Calculated properties

We ran r2SCAN+rVV10 on hexagonal MoTe2 (0001) grown on half-Heusler YNiSb (110) and found that its work of separation is 0.78 J/m², its shortest distance across is 2.51 Å and its interface dipole is 0.64 eV. We ran r2SCAN on Sr2RhIrIn4 [Amm2] and found that its mean Bader basin volume (Sr) is 19.5 Å³, its mean Bader basin volume (Rh) is 24.8 Å³, its mean Bader basin volume (Ir) is 27.8 Å³ and its mean Bader basin volume (In) is 25.5 Å³. When Ag4Au5Ga [P-1] is calculated with r2SCAN, the elastic constant (C45) is 3.2 GPa, the elastic constant (C46) is 3.1 GPa and the elastic constant (C56) is 4.4 GPa. We ran r2SCAN + spin-orbit coupling on p-type carriers in Ba4Bi2O [I4mm] (remark: The undoped crystal's own electrons and holes change the coefficient by 10 μV/K or more up to 10¹⁸ per cm³ at 600 K and up to 10¹⁹ at 900 K, and the second set's often at heavier doping and lower temperature too. Those values hang on the gap, and on giving electrons and holes the same relaxation time. r2SCAN usually makes a gap too narrow. HSE06 gives these bands a gap of 0.49 eV) and found that its Seebeck coefficient at 900 K (doping 1e+18 per cm³) is 93 μV/K, its Seebeck coefficient at 900 K (doping 1e+19 per cm³) is 253 μV/K, its Seebeck coefficient at 900 K (doping 1e+20 per cm³) is 128 μV/K and its Seebeck coefficient at 900 K (doping 1e+21 per cm³) is 67 μV/K. When ScRhPtSn [F-43m] is calculated with r2SCAN, the plasma frequency is 5.31 eV, the rms Fermi velocity is 5.77 ×10⁵ m/s and the resistivity times mean free path is 10.4 ×10⁻¹⁶ Ω m². When MnCo2 [Cmmm] is calculated with r2SCAN, the site moments (Mn) is 3.31 μB. We ran r2SCAN on Zr2MnFe3 [P63/mmc] and found that its interband ε2 (3 eV) is 16 and its interband ε2 (5 eV) is 11. We ran r2SCAN+U on SrMnO2Cl [Cmcm] and found that its distance to the next valence band of its spin is 0.00 eV. When Sr3CoNbO7 [Aea2] is calculated with PBEsol+DMFT at 600 K, the magnetic ions' share of the states at the poorer edge of the gap by DMFT, taken as 0 if there is no gap or a wide band sets it is 0.00 %. We ran r2SCAN+rVV10 shifted to the HSE06 gap on Ba4N2HI [R-3m] and found that its theoretical onset above band gap is 0.33 eV, its onset of direct absorption at 10 per μm is 2.85 eV, its direct absorption at 589 nm is 0.28 per μm and its efficiency of an ideal solar cell 0.5 μm thick by direct absorption is 15.3 %. When the Ba2La2Se5 (100) surface [Cmce] (outermost layer Ba, subsurface 2 Se, from the bulk band edges) is calculated with r2SCAN+rVV10, the surface electron affinity is 1.21 eV. When SrIrAl4Si2 [P4/mmm] is calculated with HSE06, the lowest optical phonon at the zone centre (negative if imaginary) is 92.54 cm⁻¹.